{"formula": "Fe3Zn5", "sg": "Cmmm", "case": "(221) surface", "xc": "r²SCAN", "surface energy [J/m²]": 1.49}